1. triclinic LiCe2I6 (lithium cerium iodide) (No. 2): r2SCAN+rVV10 volume magnetization μ0M 0.096 T
2. orthorhombic Sc-Pt-Al compound Sc2Pt3Al5 (No. 36): r2SCAN with the coupling to phonons r2SCAN Sommerfeld coefficient 13.81 mJ/(mol K²)
3. tetragonal Sr4SbAsO (No. 107), Se incorporated on the As sublattice (Se_As), under the most favorable growth conditions for the defect: r2SCAN+rVV10 with HSE06 band edges (remark: further charges may be stable) defect formation energy at the valence band maximum (q = +1) -1.03 eV, defect formation energy at the valence band maximum (q = 0) 0.69 eV
4. tetragonal MoBaO4, self-trapped hole (STH): r2SCAN meta-GGA trapping energy E_trap 0.67 eV, height of the level above the top of the valence band 2.11 eV, structural distortion energy ΔE_dist 1.44 eV
5. Y2Pt2O7 (Imma): HSE06 hybrid DFT formation energy from the elements -2.03 eV/atom
6. rhombohedral Ag2Cr3NbS8 (silver chromium niobium sulfide) (No. 166), 120° spin configuration: DFT-LDA net magnetic moment μ 0.00 μB per atom
7. SrZnGa2S5 (P212121): r2SCAN meta-GGA theoretical density 3.71 g/cm3, formation energy ΔEcp relative to the most competing phases 102 meV/atom, cohesive energy (E_coh) 3.82 eV/atom
8. ThCr2Si2-type Co2SrSi2 (No. 139): r2SCAN meta-GGA plasma energy ħω_p 3.7 eV, rms Fermi velocity 0.53 ×10⁶ m/s, logarithmic moment ωln of the Eliashberg function 21 meV, Allen–Dynes root-mean-square phonon frequency ω2 28 meV, Eliashberg function moment 2∫ω α²F(ω) dω 130 meV², median phonon energy weighted by α²F(ω)/ω 21 meV